DFT results

We ran r2SCAN on Cr3FeAl2 in P4mm and found that its C_abs/V of a small sphere in water (400–700 nm) is 10 μm²/μm³ and its C_abs/V of a small sphere in water (700–1350 nm) is 4.1 μm²/μm³.
We ran r2SCAN with HSE06 band edges on a N_S center in Mg2HgCdS4 in I-42m (growth conditions giving the lowest defect formation energy) and found that its E_form at the VBM (q = +2) is 3.16 eV, its E_form at the VBM (q = +1) is 3.60 eV and its E_form at the VBM (q = -1) is 5.12 eV.
When Rb3La2AcTe6 in C2/m is calculated with r2SCAN+rVV10, the mean net atomic charge of Rb from Bader analysis is 0.78 e, the mean net atomic charge of La from Bader analysis is 1.77 e, the mean net atomic charge of Ac from Bader analysis is 1.92 e and the mean net atomic charge of Te from Bader analysis is -1.30 e.
We ran r2SCAN+U on ErMn2O5 in Pbam (remark: 4f levels left out) and found that its computed energy gap is 1.73 eV.
We ran r2SCAN on CrMn2Rh9 in P4/mmm and found that its μ_0M_s is 0.10 T and its spin polarization at E_F is 21 %.
When ReTiB2 in Amm2 is calculated with LDA, the computed energy gap is 0.00 eV.
When hole transport in NaErS2 in R-3m is calculated with HSE06, the maximum power factor per unit relaxation time (PF/τ) at room temperature is 16 ×10¹⁰ W/(m K² s), the maximum power factor per unit relaxation time (PF/τ) at 600 K is 43 ×10¹⁰ W/(m K² s) and the maximum power factor per unit relaxation time (PF/τ) at 900 K is 68 ×10¹⁰ W/(m K² s).
We ran r2SCAN on Ti6Ir2In in C2/m and found that its Ti 3d PDOS per atom integrated over occupied states is 2.9, its DOS-weighted average of E − E_F over occupied Ti 3d states is -1.68 eV, its Ir 5d PDOS per atom integrated over occupied states is 8.0, its DOS-weighted average of E − E_F over occupied Ir 5d states is -3.72 eV, its In 5s PDOS per atom integrated over occupied states is 1.2 and its DOS-weighted average of E − E_F over occupied In 5s states is -6.50 eV.